DFT results

Ti2Mn2Ir2GaAl (P-4m2) by PBEsol+DMFT => electronic heat capacity coefficient γ 46.816 mJ/(mol K²)
CGeNbV (P-3m1) by DFT-r2SCAN => energy above hull 41 meV/atom, cohesive energy 6.18 eV/atom, states at Fermi level 0.50 per eV per atom, unenhanced Sommerfeld coefficient 4.72 mJ/(mol K²), density 7.25 g/cm³
PtS4V (C2/m) by PBEsol+DMFT => electronic heat capacity coefficient γ 17.070 mJ/(mol K²)
CoO6Pt3 (Cmmm) by r2SCAN, quasi-harmonic to first order, at constant pressure, with the electrons' part, if any => heat capacity at constant pressure at 300 K by r2SCAN 184 J/(mol K)
GaIn3Sb4 (I-42m) by DFT-r2SCAN => lowest optical phonon at the zone centre (negative if imaginary) 43.98 cm⁻¹, mean linear thermal expansion coefficient at 300 K 5.752 10⁻⁶/K, mean Grüneisen parameter at 300 K 0.662, heat capacity at constant pressure at 300 K 193.28 J/(mol K), entropy at 298.15 K 339.20 J/(mol K)
AlCFe2Ru (P4/mmm) by PBEsol+DMFT => electronic heat capacity coefficient γ 33.270 mJ/(mol K²)
LaS8Sc3Ti (R-3m) by a learned potential, quasi-harmonic to first order, at constant pressure, without any electrons' part, on a structure that the potential relaxed and DFT didn't => heat capacity at constant pressure at 300 K by a learned potential 295 J/(mol K)
CsPtTe3U (Cmcm) by r2SCAN+rVV10 => energy above hull 32 meV/atom, cohesive energy 4.36 eV/atom, states at Fermi level 0.35 per eV per atom, unenhanced Sommerfeld coefficient 4.92 mJ/(mol K²), density 7.82 g/cm³, formation energy with spin-orbit coupling -0.942 eV/atom
Co3Pt2Rh (P-3m1) by PBEsol+DMFT => electronic heat capacity coefficient γ 110.28 mJ/(mol K²)
Li3Pu3S8Sn (R-3m) by DFT-r2SCAN => energy above hull 37 meV/atom, cohesive energy 4.38 eV/atom, states at Fermi level 0.22 per eV per atom, unenhanced Sommerfeld coefficient 7.7 mJ/(mol K²), density 5.58 g/cm³, formation energy with spin-orbit coupling -1.606 eV/atom
amorphous Si-Ti-Al-O (cation ratio Si:Ti:Al = 88:7:5) by r2SCAN+rVV10 (remark: a learned potential made the glass) => vibrational entropy at 300 K 1.73 k_B per atom, zero-point energy 102 meV/atom
hcp Ru, (0001) biaxial strain, ε = -0.8% by PBEsol+DMFT => electronic heat capacity coefficient γ 2.179 mJ/(mol K²); vs expt.: unstrained Ru (P63/mmc): Sommerfeld coefficient 2.95 mJ/(mol K²)
amorphous Sb20Te66Se14 by r2SCAN+rVV10 (remark: a learned potential made the glass) => vibrational entropy at 300 K 6.07 k_B per atom, zero-point energy 17.1 meV/atom
CoGe13Si17P (Pm) by DFT-r2SCAN => energy above hull 87 meV/atom, cohesive energy 4.27 eV/atom, states at Fermi level 0.02 per eV per atom, unenhanced Sommerfeld coefficient 1.9 mJ/(mol K²), density 3.77 g/cm³
AgAsIn2Se2 (I-4m2) by r2SCAN+rVV10 => isochoric heat capacity (50 K) 64.8 J/(mol K), isochoric heat capacity (100 K) 109.2 J/(mol K), isochoric heat capacity (200 K) 136.8 J/(mol K), isochoric heat capacity (298 K) 143.4 J/(mol K), isochoric heat capacity (600 K) 148.2 J/(mol K), isochoric heat capacity (1000 K) 148.8 J/(mol K)
AlCV2 MAX phase by r2SCAN with the coupling to phonons => Sommerfeld coefficient γ in r2SCAN, with any correction for spin-orbit coupling 8.60 mJ/(mol K²); vs expt.: Sommerfeld coefficient 9.08 mJ/(mol K²) (MAX phase, low-temperature heat capacity)